Calculated properties

According to r²SCAN, MgIn$_{3}$Sn$_{3}$ (space group R$\bar{3}$, No. 148) has a resistivity times mean free path along worst axis of 13.2 ×10⁻¹⁶ Ω m².
According to r2SCAN+rVV10, SrCaNiSi (space group R3m, No. 160) has a resistivity times mean free path along worst axis of 60.7 ×10⁻¹⁶ Ω m².
According to r²SCAN, Y$_{2}$MgAg$_{3}$ (space group P$\bar{3}$m1, No. 164) has a resistivity times mean free path along worst axis of 18.7 ×10⁻¹⁶ Ω m².
According to r²SCAN, BaCa$_{2}$YAu$_{4}$ (space group R$\bar{3}$m, No. 166) has a resistivity times mean free path along worst axis of 36.0 ×10⁻¹⁶ Ω m².
At the r²SCAN level, Ca$_{3}$Ag$_{8}$ (space group C2/m, No. 12) shows a resistivity times mean free path along worst axis of 24.9 ×10⁻¹⁶ Ω m².
At the r²SCAN level, Ti$_{3}$Ga$_{7}$ (space group C2/m, No. 12) shows a resistivity times mean free path along worst axis of 18.6 ×10⁻¹⁶ Ω m².
According to r2SCAN+rVV10, Zr3AsTe3 (space group P21/m) has a resistivity times mean free path along worst axis of 103 ×10⁻¹⁶ Ω m².
At the r²SCAN level, La$_{3}$ZnGe (space group P$\bar{1}$, No. 2) shows a resistivity times mean free path along worst axis of 64.4 ×10⁻¹⁶ Ω m² and a spin polarisation of current of 28 %.